DFT results

ScPdSi (Pnma, orthorhombic), (100) slab, outermost layer Sc, subsurface Pd / r2SCAN / surface energy: 1.73 J/m²
TaRhCoCd (I-4m2, tetragonal) / MS-B86bl / theoretical band gap: 0.00 eV
B-type Er2SiO5, (001) slab, outermost layer Er, subsurface O, O, O, Er and 2 O / r2SCAN / surface energy: 1.46 J/m²
NaSbSSe (R3m, rhombohedral) / PBEsol / elastic constant C13: 22.00 GPa / elastic constant C33: 72.27 GPa / elastic constant C44: 12.96 GPa / Poisson's ratio (Hill average): 0.296 / longitudinal speed of sound in a polycrystal: 3.951 km/s / transverse speed of sound in a polycrystal: 2.126 km/s
monoclinic HfO2, yttrium–nitrogen complex (Y(Hf)–N(O)) / r2SCAN (remark: the host may rearrange around N_O–Y_Hf(+5); N_O–Y_Hf(+5) may not be converged) / transition level above valence band (+5/+4): -0.50 eV
Sc6PdBi2 (P-62m) / r2SCAN / field gradient Vzz (Pd): 11.7 ×10²¹ V/m² / field gradient's asymmetry (Pd): 0.00 / quadrupole coupling size (Pd): 187 MHz / highest NQR line (Pd): 56.1 MHz / field gradient Vzz (Bi): -2.01 ×10²¹ V/m² / field gradient's asymmetry (Bi): 0.00
ordered Mg0.75Zn0.25O (Cm, monoclinic) / r2SCAN / mean electron mass: 0.34 electron masses
PbB2S4 (P21/c, monoclinic) / r2SCAN / field gradient Vzz (Pb): 16.0 ×10²¹ V/m² / field gradient's asymmetry (Pb): 0.38
Mo2WH3 (Cmcm, orthorhombic) / r2SCAN / density of states within about 0.4 eV of the Fermi level: 0.418 states/eV per atom / highest zone-centre vibration of the computed cell: 1082 cm⁻¹ / energy of mixing from WH and MoH in the P63/mmc structure: -1.056 meV/atom
monoclinic ZrO2 (P21/c, monoclinic), silicon–calcium complex (Si(Zr)–Ca(Zr)) / HSE06 / binding energy (positive if they attract) (Ca_Zr(-2) + Si_Zr(0) → Ca_Zr–Si_Zr(-2)): 0.58 eV
Ca2Ti3O8 (C2/m, monoclinic), aluminum substituting for titanium, on the 2a site, fractional coordinates 0, 0, 0 / HSE06 / transition level above valence band (0/-1): 0.98 eV / transition level below conduction band (0/-1): 3.44 eV
CoNi3Cu2 (P-3m1, trigonal) / r2SCAN / mean Bader charge (Co): 0.23 e / mean Bader charge (Ni): -0.08 e / mean Bader charge (Cu): 0.00 e